First-principles data

NbIrS₄ (Pmn2₁, #31) / HSE06 + spin-orbit coupling / S (undoped, τ ∝ 1/DOS, 600 K): -339 μV K⁻¹ / S (undoped, τ ∝ 1/DOS, 900 K): -326 μV K⁻¹
montroydite (HgO) (Pnma, #62) / r2SCAN + spin-orbit coupling / S (undoped, τ ∝ 1/DOS, 900 K): -693 μV K⁻¹
Si₃As₄ (P4̄3m, #215) / r2SCAN + spin-orbit coupling (remark: The undoped crystal's own electrons and holes change the coefficient by 10 μV/K or more up to 10¹⁸ per cm³ at 600 K and up to 10¹⁹ at 900 K, and the second set's often at heavier doping and lower temperature too. Those values hang on the gap, and on giving electrons and holes the same relaxation time. r2SCAN usually makes a gap too narrow. HSE06 gives these bands a gap of 0.92 eV) / S (undoped, τ ∝ 1/DOS, 600 K): -478 μV K⁻¹ / S (undoped, τ ∝ 1/DOS, 900 K): -329 μV K⁻¹
InCl (Cmcm, #63) / r2SCAN + spin-orbit coupling / S (undoped, τ ∝ 1/DOS, 600 K): 17 μV K⁻¹ / S (undoped, τ ∝ 1/DOS, 900 K): 51 μV K⁻¹
Zr3Pt4Sb4 (I-42m) / HSE06 + spin-orbit coupling / S (undoped, τ ∝ 1/DOS, 600 K): -326 μV K⁻¹ / S (undoped, τ ∝ 1/DOS, 900 K): -219 μV K⁻¹
BaBi₄O₆Br₂ (I4/mmm, #139) / r2SCAN + spin-orbit coupling (remark: The undoped crystal's own electrons and holes change the coefficient by 10 μV/K or more up to 10²¹ per cm³ at 300 K, up to 10²¹ at 600 K and up to 10²¹ at 900 K, and the second set's often at heavier doping and lower temperature too. Those values, of which some even have their sign reversed, hang on the overlap, and on giving electrons and holes the same relaxation time. r2SCAN can close a real gap) / S (undoped, τ ∝ 1/DOS, 300 K): -74 μV K⁻¹ / S (undoped, τ ∝ 1/DOS, 600 K): -95 μV K⁻¹ / S (undoped, τ ∝ 1/DOS, 900 K): -86 μV K⁻¹
Ca₅Al₂Sb₆ (Pbam, #55) / HSE06 + spin-orbit coupling / S (undoped, τ ∝ 1/DOS, 300 K): -345 μV K⁻¹ / S (undoped, τ ∝ 1/DOS, 600 K): -124 μV K⁻¹ / S (undoped, τ ∝ 1/DOS, 900 K): -19 μV K⁻¹
InSb2Se (C2/m) / HSE06 + spin-orbit coupling / S (undoped, τ ∝ 1/DOS, 300 K): -171 μV K⁻¹ / S (undoped, τ ∝ 1/DOS, 600 K): -47 μV K⁻¹ / S (undoped, τ ∝ 1/DOS, 900 K): 19 μV K⁻¹
Bi₂CuScS₅ (Cmc2₁, #36) / r2SCAN + spin-orbit coupling (remark: The undoped crystal's own electrons and holes change the coefficient by 10 μV/K or more up to 10¹⁸ per cm³ at 600 K and up to 10¹⁹ at 900 K, and the second set's often at heavier doping and lower temperature too. Those values, of which some even have their sign reversed, hang on the gap, and on giving electrons and holes the same relaxation time. r2SCAN usually makes a gap too narrow) / S (undoped, τ ∝ 1/DOS, 600 K): -401 μV K⁻¹ / S (undoped, τ ∝ 1/DOS, 900 K): -239 μV K⁻¹
Bi2O2Te (I4/mmm) / HSE06 + spin-orbit coupling / S (undoped, τ ∝ 1/DOS, 300 K): -136 μV K⁻¹ / S (undoped, τ ∝ 1/DOS, 600 K): -101 μV K⁻¹ / S (undoped, τ ∝ 1/DOS, 900 K): -84 μV K⁻¹
AgAs₂ (P2₁/c, #14) / r2SCAN + spin-orbit coupling (remark: The undoped crystal's own electrons and holes change the coefficient by 10 μV/K or more up to 10¹⁸ per cm³ at 600 K and up to 10¹⁹ at 900 K, and the second set's often at heavier doping and lower temperature too. Those values, of which some even have their sign reversed, hang on the gap, and on giving electrons and holes the same relaxation time. r2SCAN usually makes a gap too narrow. HSE06 gives these bands a gap of 0.95 eV) / S (undoped, τ ∝ 1/DOS, 300 K): -159 μV K⁻¹ / S (undoped, τ ∝ 1/DOS, 600 K): -94 μV K⁻¹ / S (undoped, τ ∝ 1/DOS, 900 K): -92 μV K⁻¹
Th₃P₄ (I4̄3d, #220) / r2SCAN + spin-orbit coupling (remark: The undoped crystal's own electrons and holes change the coefficient by 10 μV/K or more up to 10¹⁹ per cm³ at 600 K and up to 10²⁰ at 900 K, and the second set's often at heavier doping and lower temperature too. Those values, of which some even have their sign reversed, hang on the gap, and on giving electrons and holes the same relaxation time. r2SCAN usually makes a gap too narrow. HSE06 gives these bands a gap of 0.55 eV) / S (undoped, τ ∝ 1/DOS, 300 K): -672 μV K⁻¹ / S (undoped, τ ∝ 1/DOS, 600 K): -363 μV K⁻¹ / S (undoped, τ ∝ 1/DOS, 900 K): -246 μV K⁻¹